| compound | space group | theory | electron DOS mass m_de [m0] | effective DOS N_c (T = 300 K) [cm⁻³] | energy separation between the two lowest conduction bands [eV] | valence-band hole effective mass [m0] | m*_DOS,h [m0] | VB effective density of states at 300 K [cm⁻³] |
|---|---|---|---|---|---|---|---|---|
| SrIBr2 | C2/m | r2SCAN+rVV10 | 7.3 | 4.9e+20 | 2.62 | 2.6 | 6.6 | 4.2e+20 |